Simulation summary

At the r²SCAN level, Ca3Mg2Al4 in C2/m shows a formation energy per atom of -0.21 eV per atom.